DFT results

Q: What does r²SCAN give for chalcopyrite cadmium tin arsenide (-1.5% biaxial strain in the (100) plane)?
A: The lowest zone-centre optic mode frequency (negative when imaginary) is 42.12 cm⁻¹.

Task: estimate the r2SCAN+rVV10 result for NaGaTe2 in I4/mcm.
Answer: average electron effective mass 0.23 m₀

Q: What does r²SCAN give for Pa2Co4GaP3 in P-4m2?
A: The ΔH<sub>f</sub> is -0.9 eV per atom.

Task: estimate the r2SCAN+rVV10 result for C<sub>16</sub>H<sub>10</sub>CoN<sub>12</sub> in C2/m.
Answer: ΔH<sub>f</sub> 0.1 eV per atom

Q: What does rigid-ion Morse (force field) give for Sr4ZnO5 in I4/mmm?
A: The lowest zone-centre optic mode frequency (negative when imaginary) is -220.1 cm⁻¹.

Task: estimate the r²SCAN result for the (001) face of Cu<sub>2</sub>BeGeS<sub>4</sub> in I-42m.
Answer: specific surface energy 0.6 J m⁻²

Task: estimate the r2SCAN+D3(BJ)-ATM result for BaCu<sub>2</sub>GeS<sub>4</sub> in P3<sub>1</sub>21.
Answer: ε<sub>s</sub> 10

Q: What does r2SCAN+U give for Ba<sub>4</sub>La<sub>4</sub>Cu<sub>4</sub>O<sub>9</sub>(BO<sub>3</sub>)<sub>3</sub> in Pmm2?
A: The average QTAIM atomic volume of Ba is 23.7 Å3, the average QTAIM atomic volume of La is 19.1 Å3, the average QTAIM atomic volume of Cu is 10.6 Å3, the average QTAIM atomic volume of B is 1.6 Å3 and the average QTAIM atomic volume of O is 14.2 Å3.

Task: estimate the r2SCAN+rVV10 result for C<sub>18</sub>H<sub>15</sub>Cl<sub>2</sub>N<sub>3</sub>O<sub>2</sub> in P-1.
Answer: E_above_hull 342 meV per atom, cohesion energy 4.98 eV per atom and ρ 1.50 g/cc

Task: estimate the r²SCAN result for α-trisodium phosphate (at 300 K).
Answer: κ<sub>ph</sub> ∥ a 1.0 W/(m·K), κ<sub>L</sub>,b 1.0 W/(m·K) and lattice thermal conductivity along the c axis 1.0 W/(m·K)

Q: What does r²SCAN give for Ni<sub>2</sub>RhCu<sub>2</sub> in C2/m?
A: The magnetic moment is 0.4 μB per atom.

Q: What does r2SCAN+rVV10 give for MnP-type ZrTe in Pnma?
A: The G is 51.2 GPa and the tensile modulus is 130 GPa.